Simulation summary

Task: estimate the ensemble Monte Carlo (on r2SCAN's valleys corrected by HSE06) result for ZnAlAsS (space group No. 24) (bands: hse06, direction: fastest, kelvin: 300, field: 100, length: 50).
Answer: electron peak velocity v_peak 1.533 10⁷ cm/s, electric field to reach 90% of the maximum electron drift velocity 55 kV/cm, electron peak-velocity field 78 kV/cm, drop in electron drift velocity from its peak to its value at twice the peak field 24 %, v_drift (electrons, F = 100 kV/cm) 1.46 10⁷ cm/s and ensemble-averaged electron energy at a field strength of 100 kV/cm 0.382 eV